PtRh₂W in Amm2, no. 38 by r2SCAN => bulk modulus B 308 GPa
Fe5Ni6Ge in Immm by r2SCAN => bulk modulus B 183 GPa
FeCo3Ge in R-3m by r2SCAN => bulk modulus B 204 GPa
Sb₁₆Se₂₁S₃ in P1̄, no. 2 by r2SCAN+rVV10 => bulk modulus B 26 GPa
Al₂BeTeSe₃ in P1, no. 1 by PBEsol => bulk modulus B 46 GPa
Ta₂TiSe₄ in C2/m, no. 12 by r2SCAN => bulk modulus B 92 GPa
aluminum nitride (AlN) in Fm3̄m, no. 225 by r2SCAN+rVV10 => bulk modulus B 279 GPa [observed: bulk modulus = 221 GPa (rocksalt)]
Ti₃Cu₂O₈ in C2/m, no. 12 by r2SCAN => bulk modulus B 142 GPa
baylissite (K₂Mg(CO₃)₂·4H₂O) by r2SCAN+rVV10 => bulk modulus B 34 GPa
AlTaB in Cmcm, no. 63 by r2SCAN => bulk modulus B 207 GPa
CaLaCu2 in P21/m by r2SCAN => bulk modulus B 43 GPa
Ac₂NCl₃ in Ibam, no. 72 by r2SCAN+rVV10 => bulk modulus B 41 GPa
PtSc₂Se in Cmcm, no. 63 by r2SCAN => bulk modulus B 101 GPa
Cu₂C₂N₂SeS in Pm, no. 6, (1+1) SL by PET-OMAD-S (machine-learned potential) => bulk modulus B 49 GPa
IrKSe₂ in R3̄m, no. 166, in the KIrS₂ lattice by MACE-MPA-0 (machine-learned potential) => bulk modulus B 101 GPa
Cd₂BeSTe₂ in I4̄m2, no. 119 by LDA => bulk modulus B 59 GPa
PdFe₄Hf₅ in P4/mmm, no. 123 by r2SCAN => bulk modulus B 153 GPa
TiZrSrBaN₄ in P4mm, no. 99 by r2SCAN => bulk modulus B 118 GPa
RuIr5B4 in C2/m by r2SCAN => bulk modulus B 314 GPa
Al3Ga2As5 in R3m by GFN1-xTB (tight binding) => bulk modulus B 62 GPa
NbAuGa in P63/mmc by PET-MAD-S 1.6 (machine-learned potential) => bulk modulus B 174 GPa
Zn₅MgSe₆ in P3m1, no. 156 by MACE-MPA-0 (machine-learned potential) => bulk modulus B 55 GPa
Ag2TeI6 in R-3 by r2SCAN+D3(BJ) => bulk modulus B 17 GPa
V₂CeSrO₈ in I4̄m2, no. 119 by r2SCAN => bulk modulus B 113 GPa
Au₆Pd₂Mn in C2/m, no. 12 by r2SCAN => bulk modulus B 154 GPa
La₆Ge₃N₂ in I4/mmm, no. 139 by r2SCAN => bulk modulus B 63 GPa
Bi7Pt10O24 in P1 by PBEsol => bulk modulus B 131 GPa
ZnYCsTe₃ in Cmcm, no. 63 by r2SCAN+rVV10 => bulk modulus B 23 GPa
IrNiLaO₆ in P1, no. 1 by r2SCAN => bulk modulus B 135 GPa
skutterudite Fe₄CeAs₁₂ by r2SCAN => bulk modulus B 126 GPa
C₈H₆BrCl₃O in P1̄, no. 2 by r2SCAN+rVV10 => bulk modulus B 11 GPa
In2MnZnF6 in Fm-3m by PBEsol => bulk modulus B 79 GPa